Calculated properties

sodium hexachlorostannate(IV) (Na2SnCl6) in P21/c; r²SCAN+rVV10; cell volume V: 434.0 Å³; number of atoms in the cell: 18
SnBaS3 in P63/mmc; LDA; cell volume V: 245.1 Å³; number of atoms in the cell: 10
Al3W in I4/mmm; LAK; cell volume (8 atoms): 120.7 Å³
RbLiTeI6 in P312; r²SCAN; conventional cell volume (9 atoms): 415.0 Å³
RhSrAsF in P4/nmm; r²SCAN; unit cell volume (8 atoms): 147.3 Å³
zincblende gallium phosphide in F-43m; GGA-PBE; cell volume V (Z = 4): 170.4 Å³
titanium orthosilicate (TiSiO4) in P6422; GGA-PBE; cell volume V: 306.9 Å³; number of formula units Z: 3
ZnPbS2 in R-3m; AM05; unit cell volume (hexagonal axes): 245.4 Å³; number of atoms in the cell: 12